Q: What does HSE06 hybrid DFT give for olivine-type Mg2SiS4?
A: The electronic permittivity is 4.54, the refractive index is 2.13, the birefringence is 0.098, the reflectance below the gap is 0.131 and the electronic polarisability is 18.1 Å³ per formula unit.

Task: estimate the r²SCAN and r²SCAN+rVV10 result for K3InP2 (space group Ibam).
Answer: electronic permittivity 5.72, ionic permittivity 5.92, refractive index 2.39, birefringence 0.281, reflectance below the gap 0.168 and electronic polarisability 27.0 Å³ per formula unit

Q: What does r²SCAN and r²SCAN+rVV10 give for Bi6SnSe10 (space group R-3m)?
A: The electronic permittivity is 17.1, the ionic permittivity is 57.1, the refractive index is 4.13, the birefringence is 0.879, the reflectance below the gap is 0.372 and the electronic polarisability is 98.5 Å³ per formula unit.

Q: What does HSE06 hybrid DFT give for Mg4MnTe5 (space group I-4)?
A: The electronic permittivity is 5.15, the refractive index is 2.27, the birefringence is 0.000, the reflectance below the gap is 0.151 and the electronic polarisability is 45.7 Å³ per formula unit.

Q: What does HSE06 hybrid DFT give for BaScBSe4 (space group P2_1/m)?
A: The electronic permittivity is 6.48, the refractive index is 2.55, the birefringence is 0.175, the reflectance below the gap is 0.190 and the electronic polarisability is 26.2 Å³ per formula unit.

Q: What does HSE06 hybrid DFT give for CsC2AsH6Se2 (space group C2/c)?
A: The electronic permittivity is 3.11, the refractive index is 1.76, the birefringence is 0.185, the reflectance below the gap is 0.076 and the electronic polarisability is 21.9 Å³ per formula unit.

Task: estimate the HSE06 hybrid DFT result for LaYbO3 perovskite.
Answer: electronic permittivity 4.08, refractive index 2.02, birefringence 0.052, reflectance below the gap 0.114 and electronic polarisability 8.93 Å³ per formula unit

Task: estimate the r²SCAN and HSE06 result for CoAl2Cr3S8 (space group R3m).
Answer: electronic permittivity 8.48, ionic permittivity 3.21, refractive index 2.91, birefringence 0.000, reflectance below the gap 0.239 and electronic polarisability 41.9 Å³ per formula unit

As measured, CdTe (zincblende, F-43m) has an electronic permittivity of 7.1 (300 K) and a refractive index of 2.7 (298 K).
Q: What does r²SCAN and r²SCAN+rVV10 give for CdTe (space group P6_422)?
A: The electronic permittivity is 9.92, the ionic permittivity is 7.79, the refractive index is 3.15, the birefringence is 0.346, the reflectance below the gap is 0.268 and the electronic polarisability is 11.0 Å³ per formula unit.

Q: What does r²SCAN and r²SCAN+rVV10 give for C2H6SeSCl2 (space group P2_1)?
A: The electronic permittivity is 3.50, the ionic permittivity is 3.55, the refractive index is 1.87, the birefringence is 0.284, the reflectance below the gap is 0.092 and the electronic polarisability is 18.0 Å³ per formula unit.

Q: What does r2SCAN meta-GGA give for 2H-AgGaO2 (space group P6_3/mmc)?
A: The electronic permittivity is 5.57, the ionic permittivity is 5.07, the refractive index is 2.36, the birefringence is 0.098, the reflectance below the gap is 0.164 and the electronic polarisability is 6.90 Å³ per formula unit.

In the lab, AgAlS2 (I-42d) shows a refractive index of 2.3 (chalcopyrite).
Task: estimate the HSE06 hybrid DFT result for chalcopyrite AgAlS2.
Answer: electronic permittivity 5.02, refractive index 2.24, birefringence 0.067, reflectance below the gap 0.147 and electronic polarisability 11.6 Å³ per formula unit

Task: estimate the HSE06 hybrid DFT result for BaHg2O2Cl2 (space group P4/mbm).
Answer: electronic permittivity 3.83, refractive index 1.96, birefringence 0.057, reflectance below the gap 0.105 and electronic polarisability 17.8 Å³ per formula unit

Q: What does HSE06 hybrid DFT give for Sr5ZrTi4O15 (space group R-3m)?
A: The electronic permittivity is 4.82, the refractive index is 2.20, the birefringence is 0.001, the reflectance below the gap is 0.140 and the electronic polarisability is 41.4 Å³ per formula unit.

Q: What does r2SCAN meta-GGA give for Bi7Ta3O18 (space group P1)?
A: The electronic permittivity is 5.67, the ionic permittivity is 68.9, the refractive index is 2.38, the birefringence is 0.109, the reflectance below the gap is 0.167 and the electronic polarisability is 59.7 Å³ per formula unit.

Q: What does r²SCANh give for Ca5ZnO6 (space group C2/m)?
A: The electronic permittivity is 3.58, the lowest optical vibration at Γ is 49 cm⁻¹ and the highest vibration at Γ, with the longitudinal shift is 586 cm⁻¹.

Task: estimate the r²SCAN+U result for Na2NiO2 (space group Cmc2_1).
Answer: electronic permittivity 3.70, ionic permittivity 3.62, refractive index 1.92, birefringence 0.323, reflectance below the gap 0.100 and electronic polarisability 6.57 Å³ per formula unit

Q: What does HSE06 hybrid DFT give for InVO4 (space group C2/m)?
A: The electronic permittivity is 4.62, the refractive index is 2.15, the birefringence is 0.376, the reflectance below the gap is 0.133 and the electronic polarisability is 10.3 Å³ per formula unit.

When AlF3 (R-3c) is measured, the refractive index is 1.38 (average index).
Task: estimate the r2SCAN meta-GGA result for hexagonal tungsten bronze-type AlF3.
Answer: electronic permittivity 1.80, ionic permittivity 2.38, refractive index 1.34, birefringence 0.008, reflectance below the gap 0.021 and electronic polarisability 2.46 Å³ per formula unit

Q: What does HSE06 hybrid DFT give for AgPS3 (space group C2/m)?
A: The electronic permittivity is 5.20, the refractive index is 2.28, the birefringence is 0.278, the reflectance below the gap is 0.152 and the electronic polarisability is 15.5 Å³ per formula unit.

Q: What does r²SCAN+U and HSE06 give for FeV3(PO4)6 (space group R3)?
A: The electronic permittivity is 4.35, the ionic permittivity is 17.4, the refractive index is 2.08, the birefringence is 0.067, the reflectance below the gap is 0.124 and the electronic polarisability is 54.1 Å³ per formula unit.

Task: estimate the HSE06 hybrid DFT result for Sn(SCN)2 (space group P-1).
Answer: electronic permittivity 4.42, refractive index 2.10, birefringence 0.553, reflectance below the gap 0.126 and electronic polarisability 17.3 Å³ per formula unit

Q: What does r²SCAN and r²SCAN+rVV10 give for SrIn2Se4 (space group Cccm)?
A: The electronic permittivity is 6.13, the ionic permittivity is 4.63, the refractive index is 2.48, the birefringence is 0.365, the reflectance below the gap is 0.180 and the electronic polarisability is 30.6 Å³ per formula unit.

Task: estimate the r2SCAN meta-GGA result for K4SnSb2F14 (space group P-1).
Answer: electronic permittivity 2.24, ionic permittivity 5.25, refractive index 1.50, birefringence 0.049, reflectance below the gap 0.040 and electronic polarisability 23.8 Å³ per formula unit

Q: What does r2SCAN meta-GGA give for RuIn3 (space group P4_2/mnm)?
A: The electronic permittivity is 21.8, the ionic permittivity is 14.3, the refractive index is 4.66, the birefringence is 0.006, the reflectance below the gap is 0.419 and the electronic polarisability is 18.8 Å³ per formula unit.

Q: What does HSE06 hybrid DFT give for BaSe2O5 (space group P2_1/c)?
A: The electronic permittivity is 3.20, the refractive index is 1.79, the birefringence is 0.038, the reflectance below the gap is 0.080 and the electronic polarisability is 13.3 Å³ per formula unit.

Q: What does HSE06 hybrid DFT give for Lu3IrO7 (space group P2_1/m)?
A: The electronic permittivity is 5.20, the refractive index is 2.28, the birefringence is 0.146, the reflectance below the gap is 0.152 and the electronic polarisability is 18.7 Å³ per formula unit.

Task: estimate the r²SCAN+U and HSE06 result for VSbO4 (space group I4_1md).
Answer: electronic permittivity 4.55, ionic permittivity 7.58, refractive index 2.13, birefringence 0.095, reflectance below the gap 0.131 and electronic polarisability 8.57 Å³ per formula unit

Task: estimate the r2SCAN meta-GGA result for ScWN3 (space group R3c).
Answer: electronic permittivity 11.3, ionic permittivity 56.1, refractive index 3.36, birefringence 0.515, reflectance below the gap 0.293 and electronic polarisability 10.7 Å³ per formula unit

Q: What does r²SCAN+U+rVV10 and HSE06 give for VRe2O9 (space group Cmc2_1)?
A: The electronic permittivity is 3.33, the ionic permittivity is 2.44, the refractive index is 1.82, the birefringence is 0.121, the reflectance below the gap is 0.085 and the electronic polarisability is 18.6 Å³ per formula unit.

Q: What does r²SCAN+U and HSE06 give for monoclinic V2O3?
A: The electronic permittivity is 5.69, the ionic permittivity is 8.61, the refractive index is 2.39, the birefringence is 0.140, the reflectance below the gap is 0.168 and the electronic polarisability is 7.39 Å³ per formula unit.

Task: estimate the r2SCAN meta-GGA result for SrCa2WO6 (space group R3).
Answer: electronic permittivity 3.78, ionic permittivity 10.6, refractive index 1.94, birefringence 0.030, reflectance below the gap 0.103 and electronic polarisability 16.3 Å³ per formula unit